r²SCAN+rVV10 gives Nb$_{3}$Co$_{3}$Sb$_{4}$ (space group I-43d, #220) a net moment of 0.00 μB/atom. HSEsol predicts that KPt2S3 (space group R-3m) has a net moment of 0.00 μB/atom. HSEsol predicts that InSnI$_{2}$Cl (space group Cm, #8) has a net moment of 0.00 μB/atom. DFT (r2SCAN) predicts that vanadium(II) fluoride (VF$_{2}$) (space group I4$_{1}$/amd, #141) has a net moment of 0.00 μB/atom. DFT (r2SCAN) predicts that RbScCl$_{3}$ (space group Pnma, #62) has a net moment of 0.00 μB/atom. DFT (r2SCAN) gives CuAsSe$_{3}$ (space group P-31m, #162) a net moment of 0.00 μB/atom. DFT (r2SCAN) predicts that Ba2ZnBi2 (space group Ibam) has a net moment of 0.00 μB/atom. DFT-PBE gives Hf$_{3}$Ru$_{2}$Si$_{3}$ (space group Cmcm, #63) a net moment of 0.00 μB/atom. DFT (r2SCAN) predicts that Li2InSbS4 (space group P2/c) has a net moment of 0.00 μB/atom. r²SCAN+U gives cobalt manganite (CoMn$_{2}$O$_{4}$) (space group Fddd, #70) (remark: the magnetic order is undecided) a net moment of 0.00 μB/atom. Experimentally, CoMn2O4 (spinel) has a saturation moment per atom of 0.014 μB (4 K). DFT (r2SCAN) gives Ac$_{3}$Th (space group P4/mmm, #123) a net moment of 0.00 μB/atom. DFT-PBE gives NaBaVS4 (space group I-4) a net moment of 0.00 μB/atom. DFT-PBE predicts that Li$_{8}$SnB (space group R-3m, #166) has a net moment of 0.00 μB/atom. DFT (r2SCAN) predicts that tetrapotassium pyrophosphate (K$_{4}$P$_{2}$O$_{7}$) (space group C2, #5) has a net moment of 0.00 μB/atom. DFT (r2SCAN) predicts that iron monosilicide (FeSi) (space group P6/mmm, #191) has a net moment of 0.00 μB/atom. Measurements on FeSi (phase not stated) find a saturation moment per atom of 0.1 μB (5 K, disordered alloy, per Fe atom, magnetisation measurements). DFT (r2SCAN) predicts that VMnCo$_{2}$ (space group Fm-3m, #225) has a net moment of 1.48 μB/atom. DFT (r2SCAN) predicts that Lu$_{2}$Sn$_{3}$Ge (space group Pmma, #51) has a net moment of 0.00 μB/atom. DFT (r2SCAN) predicts that Mg$_{2}$RhP (space group P6$_{3}$/mmc, #194) has a net moment of 0.00 μB/atom. DFT (r2SCAN) predicts that Nb$_{4}$CuBe (space group P4/mcc, #124) has a net moment of 0.00 μB/atom. DFT (r2SCAN) gives Li$_{2}$Cr$_{2}$Si$_{2}$O$_{11}$ (space group P1, #1) a net moment of 0.00 μB/atom. r²SCANh gives CaCdB$_{2}$O$_{5}$ (space group P2$_{1}$/c, #14) a net moment of 0.00 μB/atom. DFT-PBE gives sodium cobalt phosphate (NaCoPO$_{4}$) (space group Pc, #7) a net moment of 0.00 μB/atom. DFT (r2SCAN) gives NiCu$_{3}$ (space group Pm-3m, #221) (on the lattice of PtCu3) a net moment of 0.00 μB/atom. r²SCAN+U gives Sr$_{2}$CeNiO$_{6}$ (space group P2$_{1}$/c, #14) a net moment of 0.00 μB/atom.